According to RPBE, inverse Heusler Fe2CoSi has a unit cell volume (Z = 4) of 180.0 Å³ and a volume per atom of 11.25 Å³. At the PET-OMat-S (machine-learned potential) level, Pd3Fe7 [C2/m] shows a unit cell volume (20 atoms) of 262.0 Å³. According to DFT-PBEsol, Au [Fm-3m, No. 225] has a cell volume V (4 atoms) of 68.04 Å³ and a volume per atom of 17.01 Å³. According to DFT-PBEsol, rutile HfO2 [P42/mnm, No. 136] has a unit-cell volume (6 atoms) of 74.02 Å³. According to DFT (r2SCAN), Hg1 Mg2 S2 Se1 [Cm, No. 8] has a unit cell volume of 298.0 Å³ and a number of atoms in the cell of 12. According to PET-MAD-S 1.6 (machine-learned potential), YScS [P4/nmm] has a cell volume (Z = 2) of 124.6 Å³ and a volume per atom of 20.77 Å³. At the DFT-PBEsol level, Ag2 Ca1 Se4 Sn1 [I-4, No. 82] shows a unit cell volume of 458.3 Å³ and a number of formula units Z of 2. According to Stillinger-Weber (force field), Cd3 S1 Se1 Te1 [P63mc, No. 186] has a unit cell volume (Z = 2) of 343.5 Å³. According to DFT (r2SCAN), BeB2O4 [I-4] has a volume of the unit cell (Z = 2) of 96.74 Å³. At the MACE-MPA-0 (machine-learned potential) level, Hg2 Pb1 Te4 Zn1 [I-4, No. 82] shows a unit cell volume of 612.3 Å³ and a number of formula units Z of 2. At the DFT (LDA) level, Al1 As1 [P63/mmc, No. 194] shows a volume of the unit cell (Z = 2) of 102.1 Å³. At the MACE-MPA-0+D3(BJ) (machine-learned potential) level, Ag1 Al2 Au1 O4 [C2, No. 5] shows a cell volume (16 atoms) of 263.1 Å³. According to DFT-PBEsol, ordered AlP0.25As0.25Sb0.5 [Pmm2, No. 25] has a conventional cell volume (8 atoms) of 202.1 Å³. At the OFR2 level, PtSiGe [Pmn21] shows a volume of the unit cell (Z = 2) of 99.96 Å³. At the SevenNet-l3i5 (machine-learned potential) level, MnPd3B2C2 [P-6m2] shows a unit cell volume of 86.20 Å³ and a number of formula units Z of 1. At the DFT (r2SCAN) level, double perovskite Ba2ErSbO6 shows a volume of the unit cell (Z = 4) of 595.7 Å³. According to DFT-PBEsol, SrMg5Pb2O [Cm] has a cell volume (Z = 2) of 397.6 Å³ and a volume per atom of 22.09 Å³. According to DFT (r2SCAN), Cr2 F3 H2 [C2/c, No. 15] has a volume of the unit cell of 286.7 Å³, a number of atoms in the cell of 28 and a volume per atom of 10.24 Å³. According to hybrid DFT (HSE06), PbHfSe3 [P-1] has a volume of the conventional unit cell of 295.0 Å³ and a number of atoms in the cell of 10. According to PBE+D3(BJ), S2 Ti1 [P-3m1, No. 164] has a unit cell volume (Z = 1) of 53.88 Å³ and a volume per atom of 17.96 Å³. At the r²SCAN+D3(BJ)-ATM+SOC level, In1 O2 Ti4 Zn1 [P-6m2, No. 187] shows a unit cell volume of 107.4 Å³ and a number of atoms in the cell of 8. According to HSEsol, Ti3Mo2Al [P4/mmm] has a unit cell volume (6 atoms) of 93.41 Å³. According to DFT (r2SCAN), Y3NpGe3 [R3c] has a volume of the conventional unit cell (hexagonal axes, Z = 6) of 1053 Å³ and a volume per atom of 25.08 Å³. According to rVV10, monoclinic TlGaSe2 (remark: it relaxed far from the starting structure) has a volume of the unit cell (64 atoms) of 1857 Å³ and a volume per atom of 29.02 Å³. According to DFT-PBEsol, LiNbO3-type ZnSnO3 [R3c, No. 161] has a conventional cell volume (hexagonal axes) of 338.0 Å³ and a number of formula units Z of 6. According to r²SCAN+U, Ba5 Co5 O14 [C2, No. 5] has a volume of the conventional unit cell (Z = 2) of 660.5 Å³ and a volume per atom of 13.76 Å³. According to DFT (r2SCAN), Ni4 Si2 Ta1 [P42/mnm, No. 136] has a volume of the unit cell (Z = 2) of 166.2 Å³. According to r²SCAN+rVV10, Cd1 Cr1 F6 Ga1 [P312, No. 149] has a cell volume V (Z = 1) of 137.4 Å³ and a volume per atom of 15.26 Å³. At the TPSS level, γ-CuTi-type TiAg shows a cell volume V of 67.89 Å³, a number of atoms in the cell of 4 and a volume per atom of 16.97 Å³. At the WC level, Ba1 Cu1 F1 Te1 [P4/nmm, No. 129] shows a volume of the conventional unit cell (8 atoms) of 174.4 Å³. At the DFT-PBEsol level, BaSr3Br4I4 [I4mm] shows a unit cell volume of 820.8 Å³ and a number of formula units Z of 2. According to hybrid DFT (HSE06), Fe3 Hf1 Ru3 Si3 Zr2 [Imm2, No. 44] has a volume of the unit cell (24 atoms) of 329.1 Å³.